{"compound": "RhIrBa₂Sb₂F₂", "space_group": "P-4m2", "method": "r2SCAN", "calculated band gap [eV]": 0.0}
{"compound": "Bi₂Se₂S", "space_group": "R-3m", "method": "r2SCAN+rVV10", "calculated band gap of the monolayer [eV]": 1.23, "calculated smallest direct gap of the isolated layer [eV]": 1.52, "calculated SOC-included band gap Eg of the monolayer [eV]": 0.67}
{"compound": "defect chalcopyrite Al₂CdTe₄", "method": "TASK", "calculated direct–fundamental bandgap difference (TASK) [eV]": 0.00}
{"compound": "CdCeAsN", "space_group": "P4/nmm", "method": "r2SCAN", "formation energy relative to the convex hull [meV/atom]": 0.0, "cohesive energy (E_coh) [eV per atom]": 4.23, "volumetric mass density [g/cc]": 7.24}
{"compound": "Hf2NbS3Te3", "space_group": "P3m1", "method": "rev-vdW-DF2", "D(E) averaged from about 0.2 eV below to about 0.2 eV above EF [states/eV per atom]": 0.528}
{"compound": "magnesium hafnate (MgHfO₃)", "space_group": "R-3", "method": "r2SCAN", "average volume per atom [Å³ per atom]": 11}
{"compound": "TiVPt₂Se₈ (titanium vanadium platinum selenide)", "space_group": "P2/m", "system": "same cell size and shape as ZrVPt₂Se₈", "method": "r2SCAN+rVV10", "mean nearest-neighbor separation [angstrom]": 2.532, "mean bond length between the Ti site and its 6 nearest neighbours [angstrom]": 2.574}
{"compound": "MoWGe₄ (molybdenum tungsten germanide)", "space_group": "Cmmm", "system": "at 6 gigapascals", "method": "HSE06", "average volume per atom [Å³ per atom]": 14}
{"compound": "Nb5Sb4", "space_group": "I4/m", "system": "(110) surface, ending in Sb over Nb", "method": "r2SCAN", "E_surf [J m⁻²]": 0.7}
{"compound": "CeMgPdGe2", "space_group": "I-4m2", "method": "r2SCAN", "average volume per atom [Å³ per atom]": 20}
{"compound": "Cu8AlSi2", "space_group": "Immm", "method": "r2SCAN", "average volume per atom [Å³ per atom]": 12}
{"compound": "MgAgSn₂ intermetallic", "space_group": "P4/mmm", "method": "PBEsol", "D(E) averaged from about 0.2 eV below to about 0.2 eV above EF [states/eV per atom]": 0.353, "mean Fermi velocity ⟨vF⟩ [10⁵ m/s]": 10.47, "arithmetic mean of the Voigt and Reuss shear moduli [GPa]": 12.58, "isotropic Young's modulus in the Voigt–Reuss–Hill (VRH) scheme [GPa]": 35.35, "C11 [GPa]": 75.75, "C12 [GPa]": 59.38}
{"compound": "Ba₈IrPdPt₂ intermetallic", "space_group": "Cmmm", "method": "r2SCAN", "partial DOS of Ba 5d states at EF per eV and Ba atom": 0.38, "partial DOS of Ir 5d states at EF per eV and Ir atom": 0.088, "partial DOS of Pd 4d states at EF per eV and Pd atom": 0.026, "partial DOS of Pt 5d states at EF per eV and Pt atom": 0.032}
{"compound": "BZO (BaZrO₃)", "space_group": "R-3c", "system": "mobile holes (h⁺)", "method": "r2SCAN with spin–orbit coupling", "Seebeck coefficient α for a doping density of 1e+18/cm³ at 600 K [μV/K]": 818, "Seebeck coefficient α for a doping density of 1e+19/cm³ at 600 K [μV/K]": 620, "Seebeck coefficient α for a doping density of 1e+20/cm³ at 600 K [μV/K]": 422, "Seebeck coefficient α for a doping density of 1e+21/cm³ at 600 K [μV/K]": 225}
{"compound": "ScHf₂ZrP₄ (scandium hafnium zirconium phosphide)", "space_group": "P2/m", "method": "r2SCAN", "mean atoms-in-molecules (AIM) basin volume for Sc [Å³]": 10.4, "mean atoms-in-molecules (AIM) basin volume for Hf [Å³]": 13.2, "mean atoms-in-molecules (AIM) basin volume for Zr [Å³]": 13.6, "mean atoms-in-molecules (AIM) basin volume for P [Å³]": 23.8}
{"compound": "vanadium antimonate (VSbO₄)", "space_group": "I4₁md", "method": "r2SCAN shifted to the HSE06 gap", "long-wavelength limit of the optical refractive index n∞": 2.23, "electronic part of the relative permittivity (εel)": 4.99, "index of refraction at 589 nm": 2.53, "static electronic birefringence": 0.041, "birefringence Δn at 589 nm": 0.152, "direct absorption onset at α = 1 μm⁻¹ [eV]": 2.31}
{"compound": "YbPuB₂O₆", "space_group": "R-3", "method": "r2SCAN+U", "closest B–O contact distance [angstrom]": 1.38, "closest Yb–O contact distance [angstrom]": 2.28, "closest Pu–O contact distance [angstrom]": 2.35}
{"compound": "VFeIrPt", "space_group": "Pmmm", "method": "r2SCAN", "remark": "doubtful", "minimum optical phonon frequency ω_min at the Γ point (imaginary modes negative) [cm^-1]": 93.99}
{"compound": "Sm₂ReC₂ (samarium rhenium carbide)", "space_group": "Pnma", "method": "r2SCAN", "elastic stiffness constant C44 [GPa]": 49.4, "elastic stiffness constant C55 [GPa]": 80.5, "elastic stiffness constant C66 [GPa]": 62.3}
{"compound": "NH₄NiPO₄·6H₂O", "space_group": "Pmn2₁", "method": "r2SCAN+U+rVV10", "m*h,a [m0]": 2.7, "b-axis hole mass mh,b [m0]": 6.5, "mh* (∥ c) [m0]": 8.8}
{"compound": "glassy hafnium aluminum oxide (Al/(Hf+Al) = 0.46)", "method": "r2SCAN+rVV10", "remark": "a learned potential made the glass", "gravimetric density [g/cc]": 6.998, "Young's modulus (Y) [GPa]": 147.009, "cation coordination number (mean)": 5.505, "average bond distance [angstrom]": 1.991, "formation energy [eV per atom]": -3.500}
{"compound": "InAu2Sb", "space_group": "Amm2", "method": "WC", "remark": "doubtful: it includes the strain energy of another functional's geometry", "ΔEf [eV per atom]": -0.1}
{"compound": "CsCl-type cobalt monosilicide", "space_group": "Pm-3m", "system": "under biaxial strain of -0.75% in the (001) plane", "method": "PBEsol", "minimum optical phonon frequency ω_min at the Γ point (imaginary modes negative) [cm^-1]": 271.0}
{"compound": "SrMgZn3", "space_group": "P42/mmc", "method": "r2SCAN", "Re εr at 633 nm wavelength": -14, "absorptive part ε2 of the complex permittivity for 633 nm light": 14}
{"compound": "Pa2CCl", "space_group": "R-3m", "method": "r2SCAN+rVV10", "remark": "with spin-orbit coupling", "E_hull (compound itself excluded from the hull) [meV/atom]": 35}
{"compound": "Mn5Ge", "space_group": "Cmmm", "method": "r2SCAN", "elastic stiffness constant C44 [GPa]": 84.7, "elastic stiffness constant C55 [GPa]": 71.5, "elastic stiffness constant C66 [GPa]": 82.5}
{"compound": "Mn₂Fe₃Zn intermetallic", "space_group": "P4/mmm", "method": "r2SCAN", "elastic stiffness constant C11 [GPa]": 302, "elastic stiffness constant C12 [GPa]": 6.6, "elastic stiffness constant C13 [GPa]": 71.8, "elastic stiffness constant C33 [GPa]": 186, "elastic stiffness constant C44 [GPa]": 82.2, "elastic stiffness constant C66 [GPa]": 12.4}
{"compound": "Cs2PaS3", "space_group": "C2/m", "method": "r2SCAN+rVV10", "electron band mass [m0]": 3.90}
{"compound": "GaBAsSb", "space_group": "Pmm2", "system": "at 1.5 gigapascals", "method": "LDA", "D(E) averaged from about 0.2 eV below to about 0.2 eV above EF [states/eV per atom]": 0.047}
{"compound": "NbVN (niobium vanadium nitride)", "space_group": "P4/nmm", "method": "PBEsol", "minimum optical phonon frequency ω_min at the Γ point (imaginary modes negative) [cm^-1]": 145.0, "phonon-induced electrical resistivity parallel to the basal plane at room temperature [μΩ·cm]": 14.55, "phonon-limited resistivity along the c axis at room temperature [μΩ·cm]": 33.16, "total EPC strength λ": 0.517, "electronic mean free path at room temperature [nm]": 5.803}
{"compound": "Ba₂SrIrO₆ (barium strontium iridium oxide)", "space_group": "C2/m", "system": "(11-1) facet, outermost layer O, subsurface 2 Ba, from the bulk band edges", "method": "r2SCAN", "valence band maximum below the vacuum level [eV]": 3.7}
{"compound": "hexagonal Hf(0001)/tetragonal PbClF(001) interface", "method": "r2SCAN+rVV10 with HSE06 band edges", "remark": "this method failed a lab check: a barrier's change between two metals on one substrate", "hole injection barrier [eV]": 3.20}